Calculated properties

Within r²SCANh, Bi2CuFeO6 [R3, no. 146] is found to have a net moment per formula unit of 3.0 μB.
Co6RhPt [P-6m2, no. 187] was studied in r2SCAN, where its magnetic moment per formula unit equals 12.50 μB.
Heusler YPd2Pb was studied in r²SCAN+rVV10, where its magnetic moment equals 0.00 μB per formula unit.
ZrNi6Al [P4/mmm, no. 123] was studied in r2SCAN, where its total magnetic moment equals 0.50 μB/formula unit.
Within r2SCAN, olivine-type CaYGaO4 [Pnma] is found to have a total magnetic moment of 0.00 μB per formula unit.
Within r²SCAN+rVV10, IrSF [P6_1, no. 169] is found to have a magnetic moment of 0.00 μB per formula unit.
Within HSE06, Cs2KMoF6 [Fm-3m] is found to have a total spin moment of 3.0 μB per formula unit.
Within PBEsol, NbMoAl6 [C2/m] is found to have a magnetic moment per formula unit of 0.44 μB.
Within PBEsol, Fe2BiSb3F16 [Cm, no. 8] (remark: another spin order may be lower) is found to have a total magnetic moment of 8.00 μB/formula unit.
UPoO [P4/nmm, no. 129] was studied in r²SCAN+rVV10, where its net moment equals 2.02 μB/formula unit.
Ti2FeB6 [R-3m, no. 166] was studied in r2SCAN (remark: another spin order may be lower), where its magnetic moment equals 3.94 μB per formula unit.
HfZrTi2As2 [I4mm, no. 107] was studied in r2SCAN, where its net moment per formula unit equals 0.00 μB.